Calculated properties

formula; symmetry; method; remark; result
KNi₅; P6/mmm; r²SCAN; -; "volume of the unit cell 84.90 Å³; number of atoms in the cell 6"
orthorhombic LaScO₃; -; HSE06+D3; -; "volume of the unit cell 257.8 Å³; number of atoms in the cell 20; volume per atom 12.89 Å³"
Pt₄Ga₇Al; Amm2; WC; -; "volume of the unit cell 421.2 Å³; number of atoms in the cell 24; volume per atom 17.55 Å³"
Ca3Pd3Al; Cmcm; r²SCAN; -; "volume of the unit cell 625.2 Å³; number of formula units Z 4"
Ti₂P₄Te; P6̄m2; PET-MAD-S 1.6 (machine-learned potential); -; "volume of the unit cell (Z = 1) 171.3 Å³; volume per atom 24.48 Å³"
NaV₄O₈; I4̄; r2SCAN+U; -; "volume of the unit cell 1150 Å³; number of atoms in the cell 104; volume per atom 11.06 Å³"
Pt₃Cu₃Al₂; Pmmm; GGA-PBEsol; -; "volume of the unit cell 106.2 Å³; number of atoms in the cell 8"
CoPt; Pmma; r²SCAN; not the ground state; "volume of the unit cell (4 atoms) 53.77 Å³; volume per atom 13.44 Å³"
Ba₂MgB₂O₆; R3̄m; GGA-PBEsol; -; "volume of the unit cell (hexagonal axes, Z = 3) 402.2 Å³; volume per atom 12.19 Å³"
Pd4Cu5; I4/mmm; r²SCAN; -; volume of the unit cell (18 atoms) 236.5 Å³
La₃Ni₄Ge₂; P6̄2m; r²SCAN; -; "volume of the unit cell 184.5 Å³; number of atoms in the cell 9; volume per atom 20.50 Å³"
Nb2O5; P2/m; GGA-PBE; -; volume of the unit cell (Z = 1) 98.79 Å³
BaSrH₂I₂; P4mm; r²SCAN; -; volume of the unit cell (6 atoms) 166.6 Å³
SrAlTaO₅; C2/c; r²SCAN; -; volume of the unit cell (32 atoms) 425.0 Å³
CsIBr₆; R3̄; LDA; -; "volume of the unit cell (hexagonal axes) 753.7 Å³; number of atoms in the cell 24"
ε-TiO; -; HSE06; -; "volume of the unit cell (Z = 3) 60.57 Å³; volume per atom 10.10 Å³"
PtTi₃O₈; P4̄2₁m; r2SCAN+U; -; volume of the unit cell (24 atoms) 278.9 Å³
ZrTaCu; P4/nmm; r²SCAN; -; "volume of the unit cell 105.0 Å³; number of formula units Z 2"
Ta₃Al₂C; P4₁32; r²SCAN; -; "volume of the unit cell 351.7 Å³; number of atoms in the cell 24; volume per atom 14.65 Å³"
SrSnSe₂; Cm; PET-OMAD-S (machine-learned potential); -; "volume of the unit cell 227.5 Å³; number of formula units Z 2; volume per atom 28.44 Å³"
MgCd₂O₃; P3̄m1; GGA-PBE; -; volume of the unit cell (6 atoms) 73.85 Å³
InGa₃Sb₄; P4̄m2; GGA-PBEsol; -; "volume of the unit cell 240.5 Å³; number of formula units Z 1; volume per atom 30.06 Å³"
Sr₂ZnO₂I₂; C2/m; r2SCAN+rVV10; -; "volume of the unit cell (Z = 2) 340.3 Å³; volume per atom 24.31 Å³"
YPd2AgGa2; P-3m1; optB88-vdW; -; "volume of the unit cell (6 atoms) 108.5 Å³; volume per atom 18.09 Å³"